Computed values

According to DFT-PBE, orthorhombic ZnCdSeTe (space group Pmm2, #25) has a volume of the unit cell of 118.4 Å³, a number of atoms in the cell of 4 and a volume per atom of 29.60 Å³.